[r²SCAN] B7N2P4As (space group R3m): volume of the conventional unit cell (hexagonal axes) = 435.6 Å³, number of atoms in the cell = 42
[PET-OMat-S (machine-learned potential)] hexagonal tantalum heminitride (space group P3̄1m, trigonal): volume of the conventional unit cell = 121.4 Å³, number of atoms in the cell = 9, volume per atom = 13.48 Å³
[PET-OMat-S (machine-learned potential)] orthorhombic Mg₂Ga₄SnGeN₈ (space group Amm2, orthorhombic): volume of the conventional unit cell (32 atoms) = 401.3 Å³
[r²SCAN] tetragonal Nd₂Hf₂O₅S₂ (space group I4/mmm, tetragonal): volume of the conventional unit cell = 379.9 Å³, number of atoms in the cell = 22
[r²SCAN] orthorhombic ScCoSi (space group Pnma, orthorhombic): volume of the conventional unit cell (12 atoms) = 174.1 Å³
[r2SCAN+rVV10] cotunnite-type SnCl2 (space group Pnma): volume of the conventional unit cell = 321.1 Å³, number of atoms in the cell = 12
[r²SCAN] BaCu2CrS4 (space group I222): volume of the conventional unit cell = 361.1 Å³, number of atoms in the cell = 16
[r²SCAN] tetragonal Ta₂VCr (space group P4/mmm, tetragonal): volume of the conventional unit cell = 60.72 Å³, number of atoms in the cell = 4